Computed values

Q: What does r2SCAN meta-GGA give for Mg₂Zn₃S₃Te₂ (space group R3m, rhombohedral)?
A: The unit-cell volume (hexagonal axes) is 732.5 Å³ and the number of formula units Z is 3.

Q: What does MACE-MPA-0 (machine-learned potential) give for the Mo-Al compound Mo₂Al₃ (space group I4/mmm, tetragonal)?
A: The unit-cell volume (Z = 2) is 155.5 Å³.

Task: estimate the r2SCAN meta-GGA result for gamma′-Ni3Al (space group Pm-3m).
Answer: unit-cell volume 43.76 Å³ and number of formula units Z 1

Q: What does SevenNet-0 (machine-learned potential) give for NaLaRuH6 (space group F-43m)?
A: The unit-cell volume (36 atoms) is 388.5 Å³.

Q: What does DFT-LDA give for B₅N₃As₂ (space group Imm2, orthorhombic)?
A: The unit-cell volume is 168.2 Å³ and the number of formula units Z is 2.

Q: What does r2SCAN meta-GGA give for Y3Ni3Cu (space group Cmcm)?
A: The unit-cell volume (28 atoms) is 516.3 Å³.

Q: What does MACE-MPA-0 (machine-learned potential) give for K3RhO4 (space group I4/mmm)?
A: The unit-cell volume (Z = 2) is 295.7 Å³.

Task: estimate the r²SCAN+rVV10 result for the sodium silver titanium sulfide Na₂Ag₂TiS₄ (space group I-42m, tetragonal).
Answer: unit-cell volume 435.8 Å³ and number of formula units Z 2

Task: estimate the PET-OMat-S (machine-learned potential) result for MnP-type iridium monosilicide.
Answer: unit-cell volume (8 atoms) 116.2 Å³

Task: estimate the r²SCAN+U result for the iron palladium chloride FePdCl₄ (space group C2/c, monoclinic).
Answer: unit-cell volume (24 atoms) 550.6 Å³ and volume per atom 22.94 Å³

Q: What does CHGNet 0.3.0 (machine-learned potential) give for MnBiFeRuO₆ (space group R3, rhombohedral) (remark: not the ground state)?
A: The unit-cell volume (hexagonal axes) is 361.3 Å³ and the number of formula units Z is 3.

Task: estimate the HSE06 hybrid DFT result for Li₃VS₃Te (space group R3m, rhombohedral).
Answer: unit-cell volume (hexagonal axes) 673.9 Å³ and number of atoms in the cell 24

Q: What does r²SCAN+D4 give for SeO3Cl2 (space group Cm)?
A: The unit-cell volume is 281.3 Å³ and the number of atoms in the cell is 12.

Task: estimate the HSE06 hybrid DFT result for the indium aluminum oxide In₃Al₅O₁₂ (space group Ia-3d, cubic).
Answer: unit-cell volume 1653 Å³, number of formula units Z 8 and volume per atom 10.33 Å³

Task: estimate the r2SCAN meta-GGA result for Be2Ge (space group Fm-3m).
Answer: unit-cell volume 155.2 Å³ and number of formula units Z 4

Q: What does PET-OMAD-S (machine-learned potential) give for the zinc indium antimonide Zn₂InSb₂ (space group P-3m1, trigonal)?
A: The unit-cell volume is 120.5 Å³ and the number of formula units Z is 1.

Task: estimate the rev-vdW-DF2 result for Ge₂Sn₅C₅ (space group P3m1, trigonal).
Answer: unit-cell volume (12 atoms) 202.1 Å³

Task: estimate the GGA-PBE result for the titanium tantalum antimonide TiTaSb (space group I4/mmm, tetragonal).
Answer: unit-cell volume 236.3 Å³ and number of formula units Z 4

Q: What does r²SCAN+D3(BJ) give for the scandium silver telluride ScAgTe₂ (space group P-4m2, tetragonal)?
A: The unit-cell volume (Z = 1) is 124.0 Å³.

Task: estimate the r2SCAN meta-GGA result for the lithium lutetium titanium oxide LiLuTiO₄ (space group Pnma, orthorhombic).
Answer: unit-cell volume (28 atoms) 299.3 Å³ and volume per atom 10.69 Å³

Q: What does GFN1-xTB (tight binding) give for Ga₅P₂As₃ (space group R3m, rhombohedral)?
A: The unit-cell volume (hexagonal axes) is 700.8 Å³ and the number of formula units Z is 3.

Q: What does DFT-LDA give for rock-salt SrTe (space group Fm-3m)?
A: The unit-cell volume is 278.2 Å³, the number of formula units Z is 4 and the volume per atom is 34.77 Å³.

Task: estimate the GGA-PBEsol result for ZrPdSi4 (space group Amm2).
Answer: unit-cell volume (12 atoms) 183.4 Å³ and volume per atom 15.28 Å³

Task: estimate the r2SCAN meta-GGA result for the Hf-Co-Ga compound Hf₆Co₇Ga₁₆ (space group Fm-3m, cubic).
Answer: unit-cell volume (116 atoms) 1694 Å³ and volume per atom 14.60 Å³